Task: estimate the HSE06 hybrid DFT result for a vanadium atom occupying a La site in amorphous La2O3 (mean of the individual site values) (remark: this method missed its lab check; a learned potential made the glass).
Answer: vertical charge transition level above the VBM, charge +2 to +1 3.85 eV, vertical trap depth below the conduction band edge for q = +2 → +1 0.91 eV, vertical charge transition level above the VBM, charge +1 to +2 1.17 eV, vertical trap depth below the conduction band edge for q = +1 → +2 3.59 eV, vertical charge transition level above the VBM, charge +1 to 0 4.48 eV and vertical trap depth below the conduction band edge for q = +1 → 0 0.30 eV

Q: What does r2SCAN shifted to the HSE06 gap+SOC give for monoclinic BiInK2O (P21/m, No. 11)?
A: The calculated onset–gap separation (E_onset − E_gap) is 0.00 eV, the photon energy at which the direct absorption coefficient reaches 10 μm⁻¹ is 1.65 eV, the direct absorption coefficient at 589 nm is 17 per μm and the ideal solar cell efficiency for a 0.5 μm thick absorber with direct absorption only is 15.1 %.

Q: What does r2SCAN meta-GGA give for NbMoW4CN5 (Pm)?
A: The density of states within about 0.4 eV of the Fermi energy is 0.423 states/eV per atom.

Q: What does r2SCAN+SOC give for holes in ZnBeO2 (I-42d)?
A: The thermopower S with 1e+18 carriers/cm³ at 900 K is 860 μV/K, the thermopower S with 1e+19 carriers/cm³ at 900 K is 662 μV/K, the thermopower S with 1e+20 carriers/cm³ at 900 K is 464 μV/K and the thermopower S with 1e+21 carriers/cm³ at 900 K is 272 μV/K.

Task: estimate the r2SCAN+rVV10 shifted to the HSE06 gap result for orthorhombic SnCa2S4 (Ama2, No. 40).
Answer: photon energy at which the direct absorption coefficient reaches 1 μm⁻¹ 3.68 eV, calculated onset–gap separation (E_onset − E_gap) 0.11 eV, photon energy at which the direct absorption coefficient reaches 10 μm⁻¹ 3.81 eV, direct absorption coefficient at 589 nm 0.00 per μm and ideal solar cell efficiency for a 0.5 μm thick absorber with direct absorption only 0.6 %

Task: estimate the MS-PBEl result for NaLiK2S2 (C2).
Answer: hole effective mass (harmonic mean over directions) 1.184 m_e

Q: What does DFT (PBEsol) give for an Y_Hf center in tetragonal CuHfGe2 (P4/nmm, No. 129) (1 of 8 replaced)?
A: The energy of substitution is 0.00 eV.

Task: estimate the r2SCAN+rVV10 result for monolayer PbI2 contacted by Pd (100) (remark: the sheet didn't stay whole).
Answer: rigid work of separation 1.531 J/m^2, interfacial separation d_int 2.271 Å, WF of the contact 5.178 eV and vacuum level (VL) shift due to the added sheet -0.302 eV

Task: estimate the SG4 result for orthorhombic K3F2Br (Immm, No. 71) (remark: doubtful).
Answer: hole effective mass (harmonic mean over directions) 1.509 m_e

Task: estimate the r2SCAN meta-GGA result for hexagonal Rh3Sc2Si (P63/mmc, No. 194).
Answer: electric field gradient Vzz at Sc 0.87 ×10²¹ V/m², ηQ(Sc) 0.00, absolute value of the nuclear quadrupole coupling constant of scandium 4.64 MHz, highest pure quadrupole resonance frequency of scandium 0.994 MHz, electric field gradient Vzz at Rh -10.5 ×10²¹ V/m² and ηQ(Rh) 0.86

Task: estimate the r2SCAN meta-GGA result for orthorhombic Pd14NiTe (Amm2, No. 38).
Answer: plasma frequency ωp 3.02 eV, root mean square (RMS) electron velocity on the Fermi surface 2.11 ×10⁵ m/s, ρ0λ product 13.5 ×10⁻¹⁶ Ω m², ωp,min 2.25 eV, largest principal value of ωp 3.37 eV and figure of merit ρλ along the optimal transport axis 11.0 ×10⁻¹⁶ Ω m²

Task: estimate the r2SCAN meta-GGA result for orthorhombic SrAl2P2O8F2 (P212121, No. 19) (evaluated at temperature T = 600 K).
Answer: wavenumber below which modes carry 50% of the heat in a polycrystal with 100 nm grains 106 cm-1 and wavenumber below which modes carry 90% of the heat in a polycrystal with 100 nm grains 428 cm-1

Task: estimate the r2SCAN+rVV10 with HSE06 band edges result for In vacancy in Cu2InGaTe2Se2 (C2).
Answer: acceptor ionization energy (0/−1) 0.03 eV, (0/−1) charge transition level below the CBM 0.94 eV, (−1/−2) charge transition level above the VBM 0.30 eV, (−1/−2) charge transition level below the CBM 0.68 eV, (−2/−3) charge transition level above the VBM 0.65 eV and (−2/−3) charge transition level below the CBM 0.32 eV

Q: What does r2SCAN meta-GGA give for tetragonal MoNb2O6 (P42/n, No. 86)?
A: The calculated smallest valence-to-conduction band separation at the same k-point is 0.40 eV.

Q: What does r2SCAN meta-GGA give for tetragonal Ni9Ti2Hf (P4/mmm, No. 123)?
A: The absolute value of the nuclear quadrupole coupling constant of titanium is 0.438 MHz and the highest pure quadrupole resonance frequency of titanium is 0.094 MHz.

Task: estimate the r2SCAN+rVV10 with HSE06 band edges result for a V_Se center in orthorhombic AgYBaSe3 (Cmcm, No. 63) (8f site at (0, 0.36, 0.05), most favorable growth conditions for the defect) (remark: further charges may be stable).
Answer: formation energy with the Fermi level at midgap 2.71 eV